Simulation summary

r2SCAN gives tetragonal NdRhGe₃ [I4mm, no. 107] a unit cell volume of 194.3 Å³, a number of atoms in the cell of 10 and a volume per atom of 19.43 Å³. r2SCAN+rVV10 predicts that cubic perovskite CsSrBr₃ has a unit cell volume (Z = 1) of 206.5 Å³. PBEsol predicts that tetragonal Mn₂HgS₂Te [I4̄m2, no. 119] (remark: not the ground state) has a unit cell volume of 301.8 Å³ and a number of formula units Z of 2. optB88-vdW gives Pt2SSeTe2 [Pm] a unit cell volume (6 atoms) of 139.9 Å³. r2SCAN gives hexagonal TlTa₇O₁₉ [P6̄c2, no. 188] a unit cell volume (Z = 2) of 671.2 Å³. PBEsol gives B2 VRu [Pm3̄m, no. 221] a unit cell volume (2 atoms) of 26.33 Å³ and a volume per atom of 13.16 Å³. PET-OMat-S+D3(BJ) (machine-learned potential) gives zinc-blende ZnTe a unit cell volume of 225.6 Å³ and a number of atoms in the cell of 8. r2SCAN+rVV10 predicts that monoclinic Sb₂SiS₆ [C2, no. 5] has a unit cell volume (Z = 2) of 476.8 Å³. PBE gives monoclinic Cs₃InBr₆ [P2₁/c, no. 14] a unit cell volume (Z = 2) of 890.4 Å³. r2SCAN predicts that hexagonal CsW₃O₉ [P6/mmm, no. 191] has a unit cell volume of 181.3 Å³ and a number of formula units Z of 1. LAK predicts that Heusler TiRu₂Al has a unit cell volume of 229.5 Å³ and a number of formula units Z of 4. r2SCAN gives tetragonal Cs₂K₂Mg₃F₁₀ [I4/mmm, no. 139] a unit cell volume of 508.3 Å³ and a number of formula units Z of 2. r2SCAN gives orthorhombic Zr₂PtSi [Amm2, no. 38] a unit cell volume of 150.4 Å³, a number of atoms in the cell of 8 and a volume per atom of 18.80 Å³. HSE06 predicts that triclinic AgAuTl₂Te₈ [P1̄, no. 2] has a unit cell volume (12 atoms) of 386.6 Å³. PBEsol gives tetragonal YLu₃Cu₄C₄ [I4̄2m, no. 121] a unit cell volume (24 atoms) of 354.1 Å³. BEEF-vdW predicts that tetragonal ScCu₂Si₂ [I4/mmm, no. 139] has a unit cell volume (10 atoms) of 148.5 Å³ and a volume per atom of 14.85 Å³. r2SCAN gives triclinic CuSeO₄ [P1̄, no. 2] a unit cell volume (12 atoms) of 167.3 Å³. HSE06 predicts that rhombohedral K₂TaNbO₆ [R3m, no. 160] has a unit cell volume (hexagonal axes) of 384.3 Å³, a number of atoms in the cell of 30 and a volume per atom of 12.81 Å³. r2SCAN predicts that orthorhombic ScOsC₂ [Cmcm, no. 63] has a unit cell volume (Z = 4) of 191.0 Å³. PBE gives orthorhombic HfTiSi₄ [Amm2, no. 38] a unit cell volume of 185.5 Å³ and a number of formula units Z of 2. CHGNet 0.3.0 (machine-learned potential) gives Ni4AuIn [C2/m] a unit cell volume (12 atoms) of 162.8 Å³ and a volume per atom of 13.57 Å³. PBEsol gives tetragonal Hf₄CN₂ [I4/mmm, no. 139] a unit cell volume (14 atoms) of 186.4 Å³. r2SCAN+rVV10 gives tetragonal Mo₂AlRh [I4/mmm, no. 139] a unit cell volume of 116.4 Å³ and a number of atoms in the cell of 8. r2SCAN gives monoclinic Cu(SeO₂)₂(AsF₆)₂ [C2, no. 5] a unit cell volume (84 atoms) of 1206 Å³. PBEsol gives rhombohedral NiCoO₂ [R3̄m, no. 166] a unit cell volume (hexagonal axes, Z = 3) of 111.6 Å³. r2SCAN predicts that trigonal Rb₁₆K₇InRh₈Cl₄₈ [P3̄m1, no. 164] has a unit cell volume (Z = 1) of 2645 Å³ and a volume per atom of 33.06 Å³. r2SCAN predicts that orthorhombic TaVN₂ [Imm2, no. 44] has a unit cell volume of 77.77 Å³ and a number of atoms in the cell of 8. PET-OMat-S (machine-learned potential) gives tetragonal LiNbIrAl [P4/nmm, no. 129] a unit cell volume (Z = 2) of 122.9 Å³. rigid-ion Morse (force field) predicts that tetragonal Ca₂TiSiO₆ [P4/mmm, no. 123] has a unit cell volume of 105.4 Å³ and a number of atoms in the cell of 10. rSCAN predicts that alpha-NiS [P6₃/mmc, no. 194] has a unit cell volume of 52.30 Å³, a number of formula units Z of 2 and a volume per atom of 13.08 Å³. PBE gives monoclinic Tl₂HfSe₃ [P2₁/m, no. 11] a unit cell volume (12 atoms) of 355.4 Å³ and a volume per atom of 29.62 Å³. PBEsol gives rhombohedral WAl₂Mo₂C₅ [R3m, no. 160] a unit cell volume (hexagonal axes, Z = 3) of 299.5 Å³.